DFT results

ordered LiTa0.5Nb0.5O3 in R3, rhombohedral; DFT-r2SCAN; Fröhlich coupling constant α_h: 3.6; dimensionless Fröhlich coupling strength for conduction electrons: 3.9
InPSe3S in P1, triclinic; DFT-r2SCAN; Fröhlich coupling constant α_h: 1.2; dimensionless Fröhlich coupling strength for conduction electrons: 1.4
ordered Mg0.2Cd0.8O in I-4, tetragonal; DFT-r2SCAN; Fröhlich coupling constant α_h: 2.1; dimensionless Fröhlich coupling strength for conduction electrons: 0.56